Calculated properties

InBP₂ (R3m) was studied in DFT (LDA), where its cell volume V (hexagonal axes, Z = 3) equals 210.6 Å³ and its volume per atom equals 17.55 Å³. Within MACE-MPA-0 (machine-learned potential), TiIr₂NbO₈ (Imm2) is found to have a cell volume V (Z = 2) of 272.7 Å³. FeSbAs (Pmn2₁) was studied in DFT-r2SCAN, where its cell volume V (6 atoms) equals 110.7 Å³. Within r2SCAN+rVV10, MgTe₂ (Pnnm) is found to have a cell volume V (6 atoms) of 180.2 Å³. Pb₄Sn₁₁VTe₁₆ (Cm) was studied in r2SCAN+rVV10, where its cell volume V (Z = 2) equals 2044 Å³. Nb₃Zn (Pmm2) was studied in vdW-DF-cx, where its cell volume V (Z = 1) equals 67.60 Å³. Within r2SCAN+SOC, In₅NP₂As₂ (R3m) is found to have a cell volume V (hexagonal axes) of 739.3 Å³, a number of atoms in the cell of 30 and a volume per atom of 24.64 Å³. Within GFN1-xTB (tight binding), MoSi3C4 (P3m1) is found to have a cell volume V (Z = 1) of 95.92 Å³ and a volume per atom of 11.99 Å³. MoCu₅ (Cm) was studied in DFT (LDA), where its cell volume V (Z = 2) equals 140.7 Å³. Within r2SCAN+D3(BJ)+SOC, CsAgBr₂ (P4/nmm) is found to have a cell volume V (Z = 2) of 280.1 Å³. Ba2SnS3 (C2/c) was studied in DFT-r2SCAN, where its cell volume V (24 atoms) equals 740.1 Å³. Within DFT-r2SCAN, Hf₂N (P4₂/mnm) is found to have a cell volume V (6 atoms) of 91.98 Å³.